CuHg2AlTe4 (Pmn21)
functional: r2SCAN+rVV10 and r2SCAN
mean optical dielectric constant: 10.68

VOF3 (P21/c)
functional: DFT (r2SCAN)
mean optical dielectric constant: 2.60
orientationally averaged static dielectric constant ε(0): 4.8
mean energy ⟨ħω⟩ of the polar phonon modes: 52 meV
mean energy of the phonon modes ⟨E$_{ph}$⟩: 46 meV

BaMoO4 (Pnma)
functional: DFT (r2SCAN)
mean optical dielectric constant: 3.25

Nb9 O25 P1 (I$\bar{4}$)
functional: DFT (r2SCAN)
mean optical dielectric constant: 4.98